crystal, space group, case, theory, remark, result
Pt4NiMn3, Cmmm, -, DFT (r2SCAN), -, nearest neighbours (Mn–Pt) 2.66 Å; nearest neighbours (Ni–Pt) 2.70 Å
PtMg2BaGe, I4mm, -, DFT (r2SCAN), -, absorption of a small sphere in water (400 to 700 nm) 17 μm²/μm³; absorption of a small sphere in water (700 to 1350 nm) 5.3 μm²/μm³
ordered Hf0.25Zr0.75O2, I-42m, native Zr interstitial (Zr_{i}), r2SCAN with HSE06 band edges, further charges may be stable, emission width at 300 K (hole capture at charge +2) 0.51 eV
Ta3Zr2C5, I4/mmm, "neutral Ta-site vacancy (VTa) (site 2 of 2), cell size N_atoms = 50", DFT (r2SCAN), -, density of states within about 0.4 eV of the Fermi level 0.226 states/eV per atom
Cd2GeAs4, Pnma, n-type carriers, r2SCAN + spin-orbit coupling, "The undoped crystal's own electrons and holes change the coefficient by 10 μV/K or more up to 10¹⁸ per cm³ at 600 K and up to 10¹⁹ at 900 K, and the second set's often at heavier doping and lower temperature too. Those values hang on the gap, and on giving electrons and holes the same relaxation time. r2SCAN usually makes a gap too narrow. HSE06 gives these bands a gap of 0.66 eV", highest power factor over relaxation time (300 K) 10 ×10¹⁰ W/(m K² s); highest power factor over relaxation time (600 K) 25 ×10¹⁰ W/(m K² s); highest power factor over relaxation time (900 K) 37 ×10¹⁰ W/(m K² s)
OsAs2Se, P2_1/c, elements: metals, DFT (r2SCAN), -, energy of the cheapest swap of two unlike atoms 5.27 eV
Ag2CdSnS4, Pm, -, r2SCAN + spin-orbit coupling, "The undoped crystal's own electrons and holes change the coefficient by 10 μV/K or more up to 10²⁰ per cm³ at 300 K, up to 10²⁰ at 600 K and up to 10²⁰ at 900 K, and the second set's often at heavier doping and lower temperature too. Those values, of which some even have their sign reversed, hang on the gap, and on giving electrons and holes the same relaxation time. r2SCAN can close a real gap. HSE06 gives these bands a gap of 0.41 eV", "undoped conductivity over relaxation time (best conducting, 300 K) 2.1 ×10¹⁸ per Ω m s; undoped conductivity over relaxation time (best conducting, 600 K) 4.4 ×10¹⁸ per Ω m s; undoped conductivity over relaxation time (best conducting, 900 K) 7.9 ×10¹⁸ per Ω m s; undoped conductivity over relaxation time (second, 300 K) 0.91 ×10¹⁸ per Ω m s; undoped conductivity over relaxation time (second, 600 K) 2.2 ×10¹⁸ per Ω m s; undoped conductivity over relaxation time (second, 900 K) 3.6 ×10¹⁸ per Ω m s"
La4Ge2I3, P-3m1, -, r2SCAN with the coupling to phonons, -, Sommerfeld coefficient γ in r2SCAN 9.92 mJ/(mol K²)
amorphous Ga2O3, -, H on O's site, hybrid DFT (HSE06), this method failed its lab check; a learned potential made the glass, standard deviation over sites of the transition level above valence band (0/-1) 0.30 eV; standard deviation over sites of the transition level above valence band (+1/-1) 0.14 eV
SnAg3Mg, Cmcm, -, DFT (r2SCAN), -, "electrons per atom (filled shells, Ag 4d) 9.9; band centre from the Fermi level (filled shells, Ag 4d) -5.23 eV; electrons per atom (filled shells, Sn 5s) 1.7; band centre from the Fermi level (filled shells, Sn 5s) -7.63 eV; electrons per atom (filled shells, Sn 5p) 3.6; band centre from the Fermi level (filled shells, Sn 5p) -3.23 eV"
Sc3AlN, Pm-3m, -, DFT (r2SCAN), -, plasma energy 3.1 eV; root mean square Fermi speed 0.36 ×10⁶ m/s; states of both spins at Fermi level 0.49 per eV per atom; electron phonon coupling lambda 0.19; transport electron phonon coupling 0.21; phonon energy below which half of the transport coupling lies 28 meV
BiInSe2, R3m, -, rVV10, -, volume 31 Å³/atom